{"compound": "Ni9Sc2Y", "space_group": "R-3m, rhombohedral", "method": "r²SCAN", "net spin moment [μ_B/atom]": 0.2}
{"compound": "B2 NdTl", "method": "r²SCAN", "total DOS at the Fermi energy calculated with SOC [per eV per atom]": 0.61}
{"compound": "Hf2TaNbC4", "space_group": "Pmm2", "method": "GGA-PBEsol", "lowest ω_opt(Γ) (< 0 if imaginary) [cm-1]": 119.8, "electron-phonon coupling constant λ": 0.602, "electron mean free path at 300 K [nm]": 5.590}
{"compound": "LuNb0.9Ta0.1O4", "space_group": "C2/c, monoclinic", "system": "disordered solid solution", "method": "HSE", "gap from the valence-band maximum to the conduction-band edge at zone-boundary k = (0, 1, 0) [eV]": 5.28, "band gap from the valence band maximum to the conduction band edge near k = (0.01, 0.2, 0.35) [eV]": 5.30, "band gap from the valence band maximum to the conduction band edge near k = (0.2, 1, −0.14) [eV]": 5.40, "band gap from the valence band maximum to the conduction band edge near k = (0.59, 0, −0.61) [eV]": 5.59}
{"compound": "Gd2S3-type O3Y2", "system": "T = 300 K", "method": "r²SCAN", "ω at 50% κ_ph accumulation (100 nm grains) [cm-1]": 120, "ω at 90% κ_ph accumulation (100 nm grains) [cm-1]": 280}
{"compound": "Ba3Ni2P4", "space_group": "C2/m, monoclinic", "method": "r²SCAN", "principal component of the electric field gradient at the nickel site [×10²¹ V/m²]": 3.89, "Ni-site field-gradient asymmetry parameter": 0.44, "Ni quadrupolar coupling magnitude [MHz]": 15.2, "highest-frequency Ni NQR line [MHz]": 7.86}
{"compound": "spinel GeNi2O4", "system": "under 8 GPa pressure", "method": "PBEsol+DMFT", "calculated bandgap energy [eV]": 4.3}
{"compound": "In2Ni4Sb2Ti3Zr", "space_group": "C2, monoclinic", "method": "HSE", "lattice parameter along the a axis [angstrom]": 8.392, "cell length b [angstrom]": 11.89, "unit-cell parameter c [angstrom]": 5.940, "density [g/cm^3]": 7.469, "average distance from each atom to its closest neighbor [angstrom]": 2.546, "conventional unit cell angle β [deg]": 135.0}
{"compound": "(0001)-oriented CsO6Sc2Ta surface", "space_group": "R-3, rhombohedral", "method": "r²SCAN", "remark": "may be polar", "surface energy γ [J/m2]": 0.8}
{"compound": "Bi5O12SbW", "space_group": "P1, triclinic", "method": "r²SCAN", "density [g/cm^3]": 8.691, "average distance from each atom to its closest neighbor [angstrom]": 2.035, "lattice parameter along the a axis [angstrom]": 6.750, "cell length b [angstrom]": 6.765, "unit-cell parameter c [angstrom]": 6.880, "mean Bi–neighbor distance (7 nearest neighbors) [angstrom]": 2.521}
{"compound": "C4H9NO4Se", "space_group": "Pc", "system": "at 4 GPa", "method": "r²SCAN", "CBM effective mass [mₑ]": 1.89}
{"compound": "CoO10P2V2", "space_group": "P21/c, monoclinic", "method": "r2SCAN+U", "ratio of bulk to shear moduli (K/G)": 1.63, "longitudinal wave speed c_L [km s⁻¹]": 6.80, "S-wave velocity V_S [km s⁻¹]": 3.95, "v_m [km s⁻¹]": 4.38, "T_Debye [K]": 581, "minimum lattice thermal conductivity [W/(m·K)]": 1.6}